Calculated properties

DFT-PBEsol run on NiMnF₆ (space group R3̄, No. 148) (remark: doubtful) finished: mean electron mass = 1.51 electron masses
DFT-PBEsol run on Ga₂Se₂Te (space group I4₁md, No. 109), (100) in-plane biaxial strain of +0.5% (remark: doubtful) finished: mean electron mass = 0.35 electron masses
DFT-r2SCAN run on delafossite CuGaO2 (space group R-3m) finished: mean electron mass = 0.48 electron masses
r2SCAN+rVV10 run on CsRb(O2)Cl (space group Cm) finished: mean electron mass = 8.50 electron masses
DFT-PBEsol run on ZnLiPO₄ (space group I4̄, No. 82) finished: mean electron mass = 0.53 electron masses
optB88-vdW run on ZnAs₂F₁₂ (space group P1̄, No. 2), external pressure of 3 GPa finished: mean electron mass = 0.73 electron masses
DFT-r2SCAN run on Ag2CdSiSSe3 (space group Cm) finished: mean electron mass = 0.14 electron masses
DFT (LDA) run on Ca₂KCsP₂ (space group P4mm, No. 99) finished: mean electron mass = 0.28 electron masses
DFT-r2SCAN run on BaBiO2Cl (space group Cmcm) finished: mean electron mass = 0.90 electron masses
r2SCAN+rVV10 run on CdHg₃Cl₈ (space group R3̄m, No. 166) finished: mean electron mass = 0.40 electron masses
HISS run on Ga₅In₃Se₄S₄ (space group Pm, No. 6), freestanding sheet, 1-layer finished: mean electron mass = 0.28 electron masses
DFT-PBEsol run on InAg₃P₂O₈ (space group C2/m, No. 12), (001) in-plane biaxial strain of -1.5% finished: mean electron mass = 0.46 electron masses
r2SCAN+rVV10 run on PaAgSrS₄ (space group Imma, No. 74) finished: mean electron mass = 8.10 electron masses
DFT-r2SCAN run on Ba2GaO3F (space group P4/nmm) finished: mean electron mass = 0.45 electron masses
r2SCAN+rVV10 run on AuCs₂PS₄ (space group Pbcm, No. 57) finished: mean electron mass = 0.72 electron masses
DFT-r2SCAN run on AsTeSe2 (space group P1) finished: mean electron mass = 1.24 electron masses